Computed values

Q: What does r2SCAN give for silver telluride (Ag4Te) (I4/m)?
A: The unscreened plasma energy of free electrons is 3.43 eV, the least unscreened plasma energy over polarisations is 2.91 eV, the lowest plasmon is 10.48 eV, the sunlight absorbed by an opaque piece is 45 %, the daylight through a 10 nm film is 22 % and the width of hyperbolic range is 0.00 eV.